Computed values

| compound | symmetry | method | remark | result |
|---|---|---|---|---|
| Lu3CeN4 | Pm-3m | GGA-PBE | - | magnetic moment 0.00 μB per formula unit |
| Cd2Ti4N3 | P63mc | r²SCAN | - | net moment 0.00 μB/formula unit |
| FeInLa2O6 | R-3 | LDA+U | not the ground state | total magnetic moment per formula unit 5.0 μB |
| MgGeSb2 | I-42d | r²SCAN+rVV10 | - | magnetic moment 0.00 μB per formula unit |
| PdFeKF6 | Pmmm | r²SCAN+U | - | total magnetic moment 0.00 μB per formula unit |
| Ba4Ru3O10 | Cmce | r²SCAN+rVV10 | in its own antiferromagnetic order | total magnetic moment per formula unit 0.00 μB |
| NiU2Sb4 | P-4m2 | GGA-PBE | - | total spin moment 0.00 μB per formula unit |
| Sn3CoFe2 | Cmmm | r²SCAN | - | magnetic moment 6.68 μB/formula unit |
| SrB2S4 | R-3 | r²SCAN | - | magnetic moment per formula unit 0.00 μB |
| K2BeS2O8 | C2 | HSE06 | - | magnetic moment 0.00 μB per formula unit |
| Ca3FeN3 | Cmcm | HISS | other calculations of this phase find no net moment | magnetic moment 3.00 μB per formula unit |
| Hg8AuAs15 | Cm | r²SCAN+rVV10 | - | net moment 0.00 μB/formula unit |
| Pt3V2S4Se6 | P3m1 | r²SCAN-L | another spin order may be lower | total spin moment per formula unit 2.39 μB |
| CuPO3F | P-1 | r²SCAN | - | magnetic moment 0.00 μB/formula unit |
| MnCoSn | Cmcm | GGA-PBEsol | other calculations of this phase find no net moment | magnetic moment 3.42 μB/formula unit |
| GaZn2Pt3 | P4/mmm | optB86b-vdW | - | total spin moment 0.00 μB/formula unit |
| Fe6Sr3BaO12Te2 | C2/m | r²SCAN | - | magnetic moment per formula unit 0.00 μB |
| Co2UGe2 | I4/mmm | LDA | - | net magnetic moment 2.31 μB/formula unit |
| W3Re3Si2B | P-62m | r²SCAN | - | total spin moment 0.00 μB per formula unit |
| AlMg2Ac4LaSi2N10 | P21/m | r²SCAN+rVV10 | - | net moment 0.00 μB/formula unit |
| TaCrS4 | Cmmm | GGA-PBE | another spin order may be lower | total spin moment 2.66 μB/formula unit |
| Ti7V8BO28 | P1 | r²SCAN+U | the magnetic order is undecided | net moment per formula unit 7.00 μB |
| ThCo3 | R-3m | optB88-vdW | - | magnetic moment 0.38 μB per formula unit |
| Ni3Pd2Co3 | R3m | GGA-PBEsol | another spin order may be lower | magnetic moment 7.65 μB/formula unit |
| Pt3Fe2 | I4/mmm | GGA-PBEsol | another spin order may be lower | total spin moment 6.80 μB per formula unit |
| Cu2MgSnTe4 | I-42m | HSE06+D3 | - | magnetic moment 0.00 μB/formula unit |
| Mo2VTiS8 | P-1 | r²SCAN+rVV10 | another spin order may be lower | magnetic moment 1.65 μB per formula unit |
| NpKRbO4 | I4mm | r²SCAN+U | - | magnetic moment 0.00 μB/formula unit |
| ZrTi2Au6 | C2/m | r²SCAN | - | magnetic moment 0.00 μB per formula unit |
| Au3Cd | P63/mmc | GGA-PBEsol | - | total spin moment 0.00 μB/formula unit |
| Li3LuO3 | P21/m | HSEsol | - | magnetic moment per formula unit 0.00 μB |
| RbAu2Ga | Pmna | r²SCAN | - | total spin moment 0.00 μB/formula unit |